DFT results

## lanthanum gallium silicide La2GaSi (P2_1/m)
r2SCAN results
elastic constant (C46): 8.7 GPa

## TaN(100)–single-layer InSe interface
r2SCAN+rVV10 results
remark: the sheet didn't stay whole
spacing: 2.60 Å
work function of the contact: 3.13 eV

## Ac1 As1 O1 Zn1(101) (P4/nmm), film thickness 7.6 Å
HSE06 results
surface energy: 0.76 J/m2

## calcium boride CaB6 (Pm-3m)
B3LYP results
elastic constant C33: 446 GPa
elastic constant C44: 45.6 GPa
elastic constant C66: 45.6 GPa

## Ge1 O4 Zr1 (I4_1/a), (001) biaxial strain, ε = +1.5%
PBEsol results
static dielectric constant: 19.4

## Sb7O5F11 (C2), at 5 GPa
PBEsol results
volume: 13.2 Å³/atom

## Zr3Ga2 intermetallic (P4/mbm), (110) face
r2SCAN results
surface energy: 2.03 J/m2

## yttrium indium nitride Y3InN (Pm-3m), (111) face, a half layer of N termination above Y3In
r2SCAN results
work function: 3.91 eV

## Sr2Ag5Zn5 (Pmmm)
r2SCAN results
interband ε2 (3 eV): 4.6
interband ε2 (5 eV): 4.9

## Zr5Al3C(10-10) (P6_3/mcm)/ZnGa2O4(110) (Fd-3m)
r2SCAN+rVV10 results
shortest distance across: 1.97 Å
interface dipole: 0.301 eV

## AgAu2Zn4 intermetallic (P2_1/m)
r2SCAN results
volume: 15.9 Å³/atom

## YPtP (P-6m2)
HSE06 results
calculated band gap: 0.00 eV